At the r²SCAN+rVV10 level, ZrSe2 [I4/m] shows a cell volume of 724.1 Å³ and a number of formula units Z of 8.

At the DFT (LDA) level, SnSe₂ [R3m, No. 160] (remark: doubtful: it relaxed to a cell whose proportions differ from the given one's by over 8%) shows a cell volume (hexagonal axes, Z = 3) of 211.2 Å³.

According to r²SCAN+U, Rb₃Ni₂F₈ [Pmma, No. 51] has a cell volume of 415.7 Å³ and a number of atoms in the cell of 26.

According to DFT-PBEsol, L12-ordered Cu₃Ag has a cell volume (Z = 1) of 50.85 Å³.

According to DFT (r2SCAN), ZrRh2Au [P4/mmm] has a cell volume (4 atoms) of 63.88 Å³.

At the DFT (r2SCAN) level, CaLi₄P₂ [R3̄m, No. 166] shows a cell volume (hexagonal axes, Z = 3) of 346.2 Å³ and a volume per atom of 16.48 Å³.

According to DFT (LDA), ZrCl [R3̄m, No. 166] has a cell volume (hexagonal axes, Z = 6) of 253.4 Å³.

At the DFT (r2SCAN) level, 1T-CrTe₂ shows a cell volume (3 atoms) of 80.55 Å³.